- AlIn in P4/mmm, tetragonal: PBEsol (remark: doubtful: the cell and its end members may not have kept one structure) mixing energy relative to Al and In in the Fm-3m structure 152.4 meV per atom